Sr3As2 [Pnma] / r2SCAN+rVV10 / Cv (T = 50 K): 57.0 J/(mol K) / Cv (T = 100 K): 99.0 J/(mol K) / Cv (T = 200 K): 117.5 J/(mol K) / Cv (T = 298 K): 121.5 J/(mol K) / Cv (T = 600 K): 124.0 J/(mol K) / Cv (T = 1000 K): 124.5 J/(mol K)
SrCo2GeP [I4mm] / PBEsol+DMFT / Sommerfeld parameter γ: 8.025 mJ/(mol K²)
Sc6BiAs2S3 [C2/m] / r²SCAN / distance to the convex hull: 61 meV atom⁻¹ / energy of cohesion: 5.11 eV/atom / electronic DOS g(EF): 0.39 per eV per atom / band value of the electronic specific heat coefficient: 11.0 mJ/(mol K²) / calculated density: 4.98 g cm⁻³ / formation energy E_f calculated with spin–orbit coupling (SOC): -1.685 eV/atom
Ta5Cu4Si4 [I4/m] / r²SCAN / distance to the convex hull: 0.0 meV atom⁻¹ / energy of cohesion: 6.18 eV/atom / electronic DOS g(EF): 0.25 per eV per atom / band value of the electronic specific heat coefficient: 7.7 mJ/(mol K²) / calculated density: 11.49 g cm⁻³ / formation energy E_f calculated with spin–orbit coupling (SOC): -0.489 eV/atom
V13Fe2 [P-1] / r²SCAN / distance to the convex hull: 6 meV atom⁻¹ / energy of cohesion: 4.71 eV/atom / electronic DOS g(EF): 0.97 per eV per atom / band value of the electronic specific heat coefficient: 34.4 mJ/(mol K²) / calculated density: 6.68 g cm⁻³
Pa8HfS17 [C2/m] / r²SCAN / distance to the convex hull: 0.0 meV atom⁻¹ / energy of cohesion: 6.05 eV/atom / electronic DOS g(EF): 0.54 per eV per atom / band value of the electronic specific heat coefficient: 33.3 mJ/(mol K²) / calculated density: 7.19 g cm⁻³ / formation energy E_f calculated with spin–orbit coupling (SOC): -1.917 eV/atom
SrLa3Mn3CrO12 [R3] / r2SCAN+U / Cv (T = 50 K): 64 J/(mol K) / Cv (T = 100 K): 172 J/(mol K) / Cv (T = 200 K): 326 J/(mol K) / Cv (T = 298 K): 402 J/(mol K) / Cv (T = 600 K): 470 J/(mol K) / Cv (T = 1000 K): 488 J/(mol K)
Cu3AsS4 [P-43m] / r²SCAN / Cv (T = 50 K): 53.6 J/(mol K) / Cv (T = 100 K): 112.0 J/(mol K) / Cv (T = 200 K): 166.4 J/(mol K) / Cv (T = 298 K): 183.2 J/(mol K) / Cv (T = 600 K): 195.2 J/(mol K) / Cv (T = 1000 K): 197.6 J/(mol K) [measured: Cu3AsS4 (enargite, Pmn21): heat capacity 198.1 J/(mol K) (natural mineral)]